Formula  Symmetry  Functional  Result
LiMoSe2  P-1  r2SCAN+rVV10  volume of the unit cell (16 atoms) 281.8 Å³
ScTi3O6  C2/m  r2SCAN+U  volume of the unit cell (40 atoms) 460.4 Å³
Au2Al  C2/c  r2SCAN meta-GGA  volume of the unit cell (Z = 4) 202.0 Å³
Ta3MoGeP3  Amm2  PET-OMAD-S (machine-learned potential)  volume of the unit cell 248.1 Å³; number of formula units Z 2; volume per atom 15.50 Å³
tetragonal HfO2  -  LC-ωPBE  volume of the unit cell 64.59 Å³; number of formula units Z 2
Co9Ge4B2  I-42m  r2SCAN meta-GGA  volume of the unit cell (30 atoms) 320.7 Å³
Pb2TiRuO6  P4/mmm  PET-OMat-S (machine-learned potential)  volume of the unit cell 125.4 Å³; number of atoms in the cell 10
BaCO3  C2/m  SevenNet-0 (machine-learned potential)  volume of the unit cell (Z = 4) 326.7 Å³; volume per atom 16.33 Å³